Computed values

We ran vdW-DF2 on a nanosheet of Br1 O1 Yb1 (No. 129) (layer count 2) and found that its cleavage energy is 0.24 J m⁻².

When a nanosheet of Pt1 S2 Se2 Sn1 (No. 8) (layer count 4) is calculated with r2SCAN+D3(BJ), the cleavage energy is 0.38 J m⁻².

We ran r2SCAN+D3(BJ) on a sheet of W2S3Se (Pc) (1 layer) and found that its cleavage energy is 0.46 J m⁻².

We ran r2SCAN+D3(BJ) on a nanosheet of Ag1 C1 F3 O3 S1 (No. 148) (1L) and found that its cleavage energy is 0.11 J m⁻².

We ran rVV10 on a nanosheet of Al1 Na1 P2 Se6 (No. 5) (1L) and found that its cleavage energy is 0.30 J m⁻².

When a nanosheet of Cl1 Cr1 S1 (No. 59) (layer count 2) is calculated with rVV10, the cleavage energy is 0.33 J m⁻².

We ran HSE06+D3 on a nanosheet of Hf2 Se6 Sn1 (No. 162) (layer count 4) and found that its cleavage energy is 0.24 J m⁻².

We ran rev-vdW-DF2 on a nanosheet of Mo2 S8 Sn1 W1 (No. 6) (layer count 2) and found that its cleavage energy is 0.36 J m⁻².

When a sheet of Sb2S3 (P21/c) (1 layer) is calculated with HSE06+D3, the cleavage energy is 0.22 J m⁻².

We ran r2SCAN+D3(BJ) on a nanosheet of Hf2 Se6 Ta1 (No. 148) (layer count 3) and found that its cleavage energy is 0.41 J m⁻².

When a nanosheet of Mo2 S3 Te1 (No. 26) (layer count 3) is calculated with r2SCAN+rVV10, the cleavage energy is 0.47 J m⁻².

We ran HSE06+D3 on a nanosheet of S1 Te1 W1 (No. 6) (1L) and found that its cleavage energy is 0.35 J m⁻².

When a sheet of Sb2SeTe2 (P21/m) (2 layers) is calculated with r2SCAN+D3(BJ), the cleavage energy is 0.30 J m⁻².

When a nanosheet of Pt3 S4 Se4 V1 (No. 6) (1L) is calculated with rVV10, the cleavage energy is 0.53 J m⁻².

We ran r2SCAN+rVV10 on a sheet of SnGeO3 (R-3) (2 layers) and found that its cleavage energy is 0.28 J m⁻².

When a nanosheet of Ga3 S1 Se1 Te1 (No. 8) (layer count 2) is calculated with DFT (LDA), the cleavage energy is 0.15 J m⁻².

When a nanosheet of As1 P3 (No. 8) (layer count 3) is calculated with rVV10, the cleavage energy is 0.39 J m⁻².

We ran rVV10 on a nanosheet of As1 Co1 O4 (No. 12) (layer count 4) and found that its cleavage energy is 0.43 J m⁻².

When a nanosheet of Hf2 S3 Se1 (No. 6) (layer count 2) is calculated with rVV10, the cleavage energy is 0.39 J m⁻².

We ran HSE06+D3 on a nanosheet of Hg1 Se2 Te1 (No. 12) (layer count 2) and found that its cleavage energy is 0.38 J m⁻².

We ran rev-vdW-DF2 on a nanosheet of Fe1 O3 Pb1 (No. 148) (1L) (remark: doubtful) and found that its cleavage energy is 0.22 J m⁻².

When a nanosheet of Hf1 S4 Zr1 (No. 12) (layer count 2) is calculated with rVV10, the cleavage energy is 0.39 J m⁻².

We ran r2SCAN+D3(BJ) on a sheet of TiCl2 (Fmm2) (3 layers) and found that its cleavage energy is 0.32 J m⁻².

When a nanosheet of Sb1 Sc1 Se2 Te1 (No. 8) (1L) is calculated with rVV10, the cleavage energy is 0.42 J m⁻².

We ran MACE-MPA-0+D3(BJ) (machine-learned potential) on a nanosheet of Mo2 S2 Se1 Te1 (No. 8) (1L) and found that its cleavage energy is 0.53 J m⁻².

We ran MACE-MPA-0+D3(BJ) (machine-learned potential) on a nanosheet of O1 Sb1 Se1 (No. 5) (layer count 3) (remark: doubtful) and found that its cleavage energy is 0.62 J m⁻².

When a nanosheet of In1 S2 Sb1 Se1 (No. 11) (layer count 2) is calculated with r2SCAN+D3(BJ), the cleavage energy is 0.47 J m⁻².

We ran rVV10 on a nanosheet of Hf1 S1 Te1 (No. 156) (layer count 3) and found that its cleavage energy is 0.42 J m⁻².

We ran r2SCAN+D3(BJ) on a nanosheet of Hf1 I6 Na2 (No. 148) (layer count 2) and found that its cleavage energy is 0.19 J m⁻².

When a nanosheet of CuC₄N₂H₄Cl₂ (No. 12) (1L) is calculated with HSE06+D3, the cleavage energy is 0.28 J m⁻².

When a nanosheet of C1 Nb2 S1 Te1 (No. 156) (1L) is calculated with r2SCAN+D3(BJ), the cleavage energy is 0.63 J m⁻².

When a nanosheet of Ge1 Sn1 Te2 (No. 26) (layer count 3) is calculated with r2SCAN+rVV10, the cleavage energy is 0.52 J m⁻².